crystal, symmetry, case, method, remark, result
NaFeAlH₆, "P4₂/mmc, no. 131", "(1 1 2) slab, spin-restricted", r2SCAN+rVV10, may be polar, surface energy σ 0.65 J m⁻²
AgPtF₆, "C2/c, no. 15", -, r2SCAN meta-GGA, -, n-type DOS effective mass 11 m_0; conduction-band effective DOS at 300 K 9.3e+20 per cm³; energy difference from the first conduction band to the next with the same spin 0.00 eV; effective hole mass 4.7 m_0; hole density-of-states effective mass 4.5 m_0; effective DOS Nv (T = 300 K) 2.4e+20 per cm³
La3Sb2S, P-3m1, -, r2SCAN+rVV10, -, shear modulus μ 36.6 GPa; E 92.4 GPa; Poisson ratio 0.26; D_calc 6.09 g/cm3; bulk modulus −V(∂P/∂V) 64.7 GPa; elastic anisotropy (universal index) 1.5
SrSnOTe, "Pnma, no. 62", -, HSE06 + spin-orbit coupling, -, intrinsic carrier concentration at 900 K 1.5e+16 per cm³
K3Rh2IrSe6, C2/m, -, r2SCAN meta-GGA, -, theoretical energy band gap 1.06 eV
Ta₅Ge₃, "I4/mcm, no. 140", -, r2SCAN meta-GGA, -, mean imaginary dielectric constant ε₂ due to interband transitions at wavelengths of 800 to 2500 nm 37
NbW₂Re₄, "I4mm, no. 107", -, PBEsol+DMFT, -, theoretical energy band gap 0.00 eV
Ag2Al2SeS3, C2, -, r2SCAN meta-GGA, -, ΔHf -0.87 eV atom⁻¹
AgGaP2Se6, P-31c, As on Se's site, r2SCAN+rVV10 with HSE06 band edges, -, "zero-phonon line energy E_ZPL for capture of a hole by the defect with charge -1 0.84 eV; reorganization energy for hole capture by the q = -1 defect 0.22 eV; mean phonon energy ħω for hole capture at q = -1 23 meV; lower bound on the HR factor for hole capture at charge -1 9.6; crossing-point barrier for nonradiative multiphonon hole capture by the center in charge state -1 0.42 eV; Eem (radiative h⁺ capture, initial charge -1) 0.61 eV"
Ti₃S₄F, "C2/m, no. 12", -, r2SCAN+rVV10, -, largest atomic magnetic moment 0.55 μB; μ0M 0.00 T; abs(P(EF)) 0.00 %; energy change from FM to the most stable non-FM ordering -6 meV per magnetic atom
SrAu2S2, I41/amd, S vacancy, DD-RSH-CAM, further charges may be stable, (2+/0) level relative to the valence band maximum 0.51 eV; (2+/0) level's depth below the conduction band minimum 2.44 eV; (0/2-) level relative to the valence band maximum 2.61 eV; (0/2-) level's depth below the conduction band minimum 0.35 eV
HgScAu₂Si₂, "P6̄m2, no. 187", "(0001) biaxial strain, ε = +4.5%", HSE06 hybrid DFT, -, frequency of the lowest Γ-point optical mode (negative values denote imaginary frequencies) 49.79 cm-1
Li5BrO6, C2/m, -, r2SCAN meta-GGA, -, n-type DOS effective mass 0.94 m_0; conduction-band effective DOS at 300 K 2.3e+19 per cm³; E_CB2 − E_CB1 4.39 eV; effective hole mass 2.5 m_0; hole density-of-states effective mass 3.8 m_0; effective DOS Nv (T = 300 K) 1.9e+20 per cm³
K₂AuO₂, "I4/mmm, no. 139", -, r2SCAN shifted to the HSE06 gap, -, theoretical energy difference ΔE (absorption onset minus band gap) 0.25 eV; lowest photon energy with direct absorption coefficient α_dir ≥ 10 μm⁻¹ 1.73 eV; ideal solar conversion efficiency of a 0.5 micron thick PV cell without phonon-assisted absorption 10.0 %
Ba2CaWN4, Fddd, holes, r2SCAN + spin-orbit coupling, -, 900 K Seebeck coefficient when doped to 1e+18 carriers per cubic centimeter 725 μV K⁻¹; 900 K Seebeck coefficient when doped to 1e+19 carriers per cubic centimeter 526 μV K⁻¹; 900 K Seebeck coefficient when doped to 1e+20 carriers per cubic centimeter 328 μV K⁻¹; 900 K Seebeck coefficient when doped to 1e+21 carriers per cubic centimeter 134 μV K⁻¹
Ba₃Hf₂VO₉, "C2/m, no. 12", calculated at 600 K, r2SCAN+U, -, phononic part of the thermal conductivity for heat flow along the crystallographic a axis 3.0 W m-1 K-1; phonon thermal conductivity along b 2.8 W m-1 K-1; lattice thermal conductivity along [001] 2.9 W m-1 K-1